Calculated properties

## Ti3Ni2Cu3 [No. 189]
DFT-r2SCAN results
density of electronic states at ε_F: 0.52 per eV per atom

## TiIrAl3 [No. 221]
DFT-r2SCAN results
density of electronic states at ε_F: 0.51 per eV per atom

## Hf2CSe [P63/mmc], neutral Hf vacancy, 32-atom cell, from the pure elements
AM05 results
remark: doubtful: it includes the strain energy of another functional's geometry
E_f: 4.28 eV

## Li2AgMnCl6 [No. 1]
r2SCAN+U results
resistivity–mean free path product along the worst axis: 201 ×10⁻¹⁶ Ω m²
spin polarization of the current: 100 %

## Ni2Pt5Zn [No. 55]
DFT-r2SCAN results
μ_0M: 0.29 T
spin polarisation at the Fermi level: -30 %

## PtI3 [No. 15], Se replacing I, site 8f at 0.14 0.1 0.12, in equilibrium with the phases into which the crystal would decompose
r2SCAN+rVV10 with HSE06 band edges results
ΔE_f(q = +1) with the Fermi energy at the VBM: 1.43 eV
ΔE_f(q = 0) with the Fermi energy at the VBM: 0.78 eV
ΔE_f(q = -1) with the Fermi energy at the VBM: 1.50 eV

## MgZn3Hg2S2Se4 [No. 8]
DFT-r2SCAN results
reciprocal of the direction-averaged inverse hole effective mass: 0.296 m_e

## Cu2ZnSiTe3S [No. 8]
AMSET without the carriers' screening of phonons (r2SCAN's bands fitted to HSE06's, with spin-orbit coupling) results
n-type Seebeck coefficient S (10¹⁹ cm⁻³, 900 K, AMSET): -313 μV K⁻¹
polar optical phonon scattering rate of electrons in the pure crystal at 900 K: 62.3 per ps
ratio of POP to total scattering rate for electrons in the pristine crystal at T = 900 K: 82 %

## Y2MoO6 [C2/c]
DFT-r2SCAN results
remark: without LO-TO splitting
top zone-centre optical mode: 874 cm^-1

## Cd4(NO3)F7 [Cm]
HSE06+D3 results
theoretical minimum direct band gap: 4.33 eV
theoretical fundamental gap including spin–orbit effects: 4.33 eV
theoretical density: 5.64 g/cm3
energy above the convex hull of competing phases: 51 meV atom⁻¹

## Zr2RhAs [P21/m]
DFT-r2SCAN results
mean net atomic charge of Zr from Bader analysis: 1.59 e
mean net atomic charge of Rh from Bader analysis: -1.75 e
mean net atomic charge of As from Bader analysis: -1.43 e

## CoSbTe [No. 10]
DFT-r2SCAN results
3d-projected electron count per Co site in the occupied bands: 8.0
occupied Co 3d band center relative to the Fermi level: -1.95 eV
5s-projected electron count per Sb site in the occupied bands: 1.7
occupied Sb 5s band center relative to the Fermi level: -9.46 eV
5p-projected electron count per Sb site in the occupied bands: 3.4
occupied Sb 5p band center relative to the Fermi level: -3.27 eV

## Na2Cd2PSb [No. 160]
DFT-PBEsol results
atomic volume: 24.3 Å³/atom

## PdSiS3 [C2/m]
r2SCAN+rVV10 and r2SCAN results
Froehlich coupling parameter of the electron polaron: 0.235
polaron binding energy for electrons: 13 meV
electron polaron effective mass: 0.61 m_e
hole–LO-phonon Fröhlich coupling α_h: 0.389
h⁺ polaron binding energy: 22 meV
hole polaron effective mass: 1.9 m_e

## Hg2CdS3 [No. 36]
r2SCAN and r2SCAN+rVV10 results
frequency of the highest polar LO mode: 296 cm^-1

## As2Te [P-3m1]
r2SCAN+rVV10 results
C11: 119 GPa
C12: 32.7 GPa
C13: 29.0 GPa
C33: 31.8 GPa
C44: 33.5 GPa
C14: -19.4 GPa

## orthorhombic NiSi(001)/cubic PbS(110)
r2SCAN+rVV10 results
shortest nearest-neighbour distance across the interface: 2.14 Å

## SrRuPF (100) [No. 129], 8.0 Å film
PBEsol+DMFT results
largest screened d-shell local moment in the paramagnetic phase: 0.137 Bohr magnetons
highest instantaneous on-site magnetic moment of the d electrons: 1.430 Bohr magnetons
quasiparticle mass enhancement 1/Z: 1.136

## RbLaCdS3 [No. 63]
DFT-HSE06 results
theoretical E_gap: 3.51 eV

## KH4C2PO6 [No. 4], p-type transport
HSE06+SOC results
remark: The holes are so heavy that they may hop rather than move in bands, which the calculation assumes
thermopower S with 1e+18 carriers/cm³ at room temperature: 758 μV K⁻¹
thermopower S with 1e+19 carriers/cm³ at room temperature: 559 μV K⁻¹
thermopower S with 1e+20 carriers/cm³ at room temperature: 361 μV K⁻¹
thermopower S with 1e+21 carriers/cm³ at room temperature: 164 μV K⁻¹

## Ti3IrAl2C [No. 227]
DFT-r2SCAN results
modulus of rigidity: 116 GPa
Young modulus: 289 GPa
Poisson's ratio ν: 0.25
theoretical density: 6.90 g/cm3
bulk modulus: 190 GPa
universal anisotropy index (5G_V/G_R + K_V/K_R − 6): 0.00

## low-temperature covellite (CuS), p-type transport
HSE06+SOC results
thermopower S with 1e+18 carriers/cm³ at 900 K: 16 μV K⁻¹
thermopower S with 1e+19 carriers/cm³ at 900 K: 16 μV K⁻¹
thermopower S with 1e+20 carriers/cm³ at 900 K: 16 μV K⁻¹
thermopower S with 1e+21 carriers/cm³ at 900 K: 13 μV K⁻¹

## Y3Rh2PtIn3 [No. 189]
DFT-r2SCAN results
resistivity–mean free path product along the worst axis: 25.8 ×10⁻¹⁶ Ω m²

## MgAgIn2 [No. 139]
DFT-r2SCAN results
optical absorption per unit volume of a small spherical particle in water between 400 and 700 nm: 6.5 μm²/μm³
optical absorption per unit volume of a small spherical particle in water between 700 and 1350 nm: 1.5 μm²/μm³